Computed values

## PtIn2 (space group Fm-3m)
DFT (PBE) results
volume of the conventional unit cell: 274.3 Å³
number of formula units Z: 4

## In$_{2}$GaSb$_{2}$As (space group Imm2, orthorhombic)
PBE+D2 results
unit-cell volume (Z = 2): 356.9 Å³

## CuGaOS (space group P2$_{1}$/c, monoclinic)
DFT (r2SCAN) results
volume of the conventional unit cell (16 atoms): 268.0 Å³

## BaNiSnGe$_{2}$ (space group Fmm2, orthorhombic)
DFT (r2SCAN) results
volume of the unit cell (20 atoms): 442.8 Å³